| Crystal | Space group | Case | Theory | Remark | Change of net moment [μB] |
|---|---|---|---|---|---|
| Ru2CrSn | Fm-3m | neutral Cr vacancy, Cr-rich | r²SCAN | ends as Ru on Cr's site beside a vacancy of Ru | 4.4 |
| Ag2Cr2O7 | P-1 | neutral Cr vacancy, site 2i at 0.3 0.66 0.69, Cr-rich | r²SCAN | - | 0.0 |